We ran HSE06 with spin–orbit coupling on p-type carriers in orthorhombic HfTiO₄ [P2₁2₁2] and found that its Seebeck coefficient at 600 K (doping 1e+18 per cm³) is 798 μV/K, its Seebeck coefficient at 600 K (doping 1e+19 per cm³) is 600 μV/K, its Seebeck coefficient at 600 K (doping 1e+20 per cm³) is 403 μV/K and its Seebeck coefficient at 600 K (doping 1e+21 per cm³) is 220 μV/K. When Ba on Au's site in BaAuSF [Cmme] (in the growth that favours it most) is calculated with r²SCAN with HSE06 band edges (remark: further charges may be stable), the formation energy with Fermi level at valence band top (charge -1) is 6.19 eV. When monoclinic Cs₂Ce₃S₆ [C2/m] is calculated with r²SCAN+rVV10, the states at the Fermi level per eV per atom of its element (Ce 5d) is 0.010, the states at the Fermi level per eV per atom of its element (Ce 4f) is 4.60 and the states at the Fermi level per eV per atom of its element (S 3p) is 0.005. When Ge vacancy in La2MgGeO6 [R-3] is calculated with HSE06, the transition level above valence band (-2/-4) is 1.81 eV and the transition level below conduction band (-2/-4) is 4.19 eV.